Task: estimate the r²SCAN+rVV10 result for LuTe$_3$ [P$\bar{1}$].
Answer: unit-cell volume (24 atoms) 801.6 Å³

Task: estimate the SG4 result for CdHg2BeTe4 [I-4].
Answer: cell volume V 490.6 Å³ and number of atoms in the cell 16

Task: estimate the HSEsol result for HfNb$_4$ [C2/m].
Answer: conventional cell volume (Z = 2) 182.8 Å³

Task: estimate the r2SCAN meta-GGA result for GdHPo [P$\bar{6}$m2].
Answer: conventional cell volume (Z = 1) 64.14 Å³

Q: What does r²SCAN+D4 give for C$_{32}$H$_{34}$BO$_4$N [P1]?
A: The conventional cell volume (Z = 1) is 646.6 Å³.

Task: estimate the MACE-MPA-0+D3(BJ) (machine-learned potential) result for Ca$_2$AlTaO$_6$ [R$\bar{3}$].
Answer: unit cell volume (hexagonal axes, 30 atoms) 336.8 Å³

Q: What does r2SCAN meta-GGA give for Sc2PN [P4/mmm]?
A: The cell volume V is 60.96 Å³ and the number of atoms in the cell is 4.

Task: estimate the DFT (PBEsol) result for Pb$_3$Zn$_2$S$_4$Te [R3m].
Answer: unit cell volume (hexagonal axes) 866.1 Å³ and number of formula units Z 3

Task: estimate the DFT (PBEsol) result for Ge$_3$Si$_2$ [R$\bar{3}$m].
Answer: volume of the conventional unit cell (hexagonal axes) 646.9 Å³ and number of atoms in the cell 30

Task: estimate the DFT (PBEsol) result for NbRuN [P4/nmm].
Answer: unit cell volume (6 atoms) 70.56 Å³

Q: What does r2SCAN meta-GGA give for TiO$_2$-II?
A: The conventional cell volume is 122.6 Å³ and the number of formula units Z is 4.

Task: estimate the DFT (PBEsol) result for LiBiS$_2$ [Amm2].
Answer: cell volume (Z = 2) 175.9 Å³